HSE06 hybrid DFT gives Be2HgZn3S6 (C2) a volume of the unit cell of 447.3 Å³ and a number of formula units Z of 2.

HSE06 hybrid DFT predicts that Ga7BN8 (Cm, no. 8) has a volume of the unit cell (32 atoms) of 338.6 Å³.

r2SCAN+rVV10 predicts that ZnSi3C2N2 (P-4m2, no. 115) has a volume of the unit cell of 81.84 Å³ and a number of atoms in the cell of 8.

r2SCAN meta-GGA gives Ba3ScIn4 (P4/mmm, no. 123) a volume of the unit cell of 267.3 Å³ and a number of atoms in the cell of 8.